{"compound": "cesium copper nickel selenide Cs2Cu5NiSe6", "space_group": "No. 115", "system": "wavelength: 555, thickness: 200", "method": "r2SCAN, for the best-conducting or the mean polarisation", "lowest plasmon energy for the most conductive or the average polarisation [eV]": 2.13}
{"compound": "palladium selenide Pd7Se4", "space_group": "No. 18", "method": "r2SCAN, for the best-conducting or the mean polarisation", "remark": "above a zero of ε1 at 0.53 eV that is too damped to count", "lowest plasmon energy for the most conductive or the average polarisation [eV]": 17.50}